Computed values

With r²SCAN+rVV10, we obtain for orthorhombic Ag2GeTe3 (Cmc21) an average partial charge on silver by Bader partitioning of 0.14 e, an average partial charge on germanium by Bader partitioning of 0.45 e and an average partial charge on tellurium by Bader partitioning of -0.24 e.